Calculated properties

When the interface of In0.4375Al0.5625P with In0.125Al0.875As, coherently strained to (001)-oriented AlAs is calculated with HSE06+SOC, the VBO (In0.4375Al0.5625P − In0.125Al0.875As) is -0.370 eV, the theoretical energy gap of In0.4375Al0.5625P is 2.153 eV and the theoretical energy gap of In0.125Al0.875As is 1.890 eV. We ran a dielectric-dependent hybrid+SOC on KSbO3/Ba0.5Pb0.5TiO3 on SrTiO3(001) and found that its VBO (KSbO3 − Ba0.5Pb0.5TiO3) is -1.52 eV, its theoretical energy gap of KSbO3 is 1.44 eV and its theoretical energy gap of Ba0.5Pb0.5TiO3 is 2.46 eV.